Calculated properties

C24H40O2 in P-1 / r²SCAN+rVV10 / average net Bader charge per C atom: 0.08 e / average net Bader charge per H atom: 0.01 e / average net Bader charge per O atom: -1.14 e
SrCaS2 in P4/nmm / r²SCAN+rVV10 / average net Bader charge per Sr atom: 1.51 e / average net Bader charge per Ca atom: 1.53 e / average net Bader charge per S atom: -1.52 e
Fe5Ge3 in Cmcm / r2SCAN / average net Bader charge per Fe atom: 0.24 e / average net Bader charge per Ge atom: -0.40 e
SrZn2AlGe in Imm2 / r2SCAN / average net Bader charge per Sr atom: 1.35 e / average net Bader charge per Zn atom: -0.43 e / average net Bader charge per Al atom: 1.07 e / average net Bader charge per Ge atom: -1.56 e
C11H9Cl2N3O in P-1 / r²SCAN+rVV10 / average net Bader charge per C atom: 0.36 e / average net Bader charge per H atom: 0.07 e / average net Bader charge per O atom: -1.17 e / average net Bader charge per N atom: -1.00 e / average net Bader charge per Cl atom: -0.22 e
Sc7Ga2Te2 in Imm2 / r2SCAN / average net Bader charge per Sc atom: 1.26 e / average net Bader charge per Ga atom: -2.66 e / average net Bader charge per Te atom: -1.76 e
K2MgInCl6 in R-3m / r²SCAN+rVV10 / average net Bader charge per K atom: 0.90 e / average net Bader charge per Mg atom: 1.73 e / average net Bader charge per In atom: 1.27 e / average net Bader charge per Cl atom: -0.80 e
Ca2Si5N8 in Cc / r2SCAN / average net Bader charge per Ca atom: 1.55 e / average net Bader charge per Si atom: 3.19 e / average net Bader charge per N atom: -2.38 e